{"compound": "orthorhombic BaCaMgTe3", "space_group": "Cmcm", "method": "r²SCAN+rVV10", "calculated band gap [eV]": 1.84}